DFT results

Calculations on A15 PtTi₃ (at 3 GPa) with mBEEF yield an electronic density of states near the Fermi level (within about 0.2 eV) of 1.157 states/eV per atom.
Calculations on Al₃Co₄Si [P4/mmm, #123] (at 10 GPa) with DFT (PBEsol) yield an electronic density of states near the Fermi level (within about 0.2 eV) of 0.527 states/eV per atom, a spin polarization around the Fermi energy of 15.77 %, a largest local spin magnetic moment μ_spin of 0.400 μ_B, a MAE per atom (> 0 for easy axis) of 0.000 meV per atom, a magnetocrystalline anisotropy energy per unit volume (positive values favor an easy axis) of 0.002 MJ/m³ and an element-resolved orbital moment for the most magnetic element of 0.006 μ_B.